Computed values

* CdZn3S3Te (space group Cm, no. 8), +3% [100] uniaxial strain, lateral dimensions fixed: PET-OMAD-S (machine-learned potential) lowest zone-center optical phonon frequency (negative if imaginary) 39.70 cm-1
* SrMgCu2Zn2 (space group P-3m1, no. 164), fixed SrMgAu2Zn2 cell: r2SCAN lowest zone-center optical phonon frequency (negative if imaginary) 68.04 cm-1
* InGa3AlSb5 (space group R3m), +1% biaxial strain in the (0001) plane: PBEsol lowest zone-center optical phonon frequency (negative if imaginary) 29.15 cm-1
* SiF4 (space group I-43m, no. 217), at 8 GPa: r²SCAN+D3(BJ) (remark: doubtful) lowest zone-center optical phonon frequency (negative if imaginary) 230.9 cm-1
* Mg6NiPtPd4 (space group I4/mmm), +0.8% uniaxial strain along [001]: r2SCAN lowest zone-center optical phonon frequency (negative if imaginary) 82.50 cm-1
* Pd5SiAs (space group P4/mmm, no. 123): MACE-MPA-0 (machine-learned potential) lowest zone-center optical phonon frequency (negative if imaginary) 27.86 cm-1
* Hf4ZnO2S (space group P-6m2, no. 187): PBEsol lowest zone-center optical phonon frequency (negative if imaginary) 50.72 cm-1
* Zr3Ga (space group P6_3/mmc, no. 194): PET-OMat-S (machine-learned potential) lowest zone-center optical phonon frequency (negative if imaginary) 97.03 cm-1